Simulation summary

r2SCAN+rVV10 predicts that Na1 O6 Pb1 Ru1 Ti1 (F-43m, #216) has a net magnetization of 0.00 T.